Calculated properties

Crystal; Symmetry; Method; Spin magnetisation [T]
RbPbVBr6; C2; r2SCAN+SOC; 0.07
Ti₄VGa₃ intermetallic; I4/mcm; r2SCAN+SOC; 0.22
Co₅Ga₃ intermetallic; Cmmm; r2SCAN+SOC; 0.76
Ni₅Pd intermetallic; Cmmm; r2SCAN+SOC; 0.70
Ta6CrAl; Pm-3; r2SCAN+SOC; 0.11
Ni2CrS4; Imma; r2SCAN+SOC; 0.22
Y₄CoPt₃ intermetallic; Pmm2; r2SCAN+SOC; 0.09